DFT results

α-Al₂O₃ (space group R3̄c, no. 167), (Ge_Al + Zn_Al) complex by HSE (remark: shallow levels aren't counted) → most positive stable charge state 2 e